First-principles data

At the r²SCAN level, Mo15 O48 Ti1 Y16 in P-1 shows a bulk modulus of 191 GPa.
At the PBEsol level, Al1 Ge3 Sr2 in P-6m2 shows a bulk modulus of 45 GPa.
According to r²SCAN+rVV10, Sn2OF2 in C2/m has a bulk modulus of 26 GPa.
According to r²SCAN, CaPd2Cu3 in P6/mmm has a bulk modulus of 116 GPa.